{"formula": "Ag3Sn with Pt on 4 of 18 Ag sites and Ga on 1 of 6 Sn sites", "xc": "r²SCAN", "remark": "it fails the test of stability", "relative formation volume ΔVf/V_elements [%]": -6.20, "energy of formation ΔEf [eV/atom]": -0.134, "energy above competing phases [eV/atom]": 0.11}
{"formula": "Co2Al5 co-doped with Fe (2 of 8 Co sites) and Ga (2 of 20 Al sites)", "xc": "r²SCAN", "relative formation volume ΔVf/V_elements [%]": -7.72, "energy of formation ΔEf [eV/atom]": -0.348, "energy above competing phases [eV/atom]": 0.0029}